1. ζ′-Au5Sn, +3% biaxial strain in the (0001) plane, other dimensions held: DFT-HSE06 mean in-plane stress, positive in tension 6.601 GPa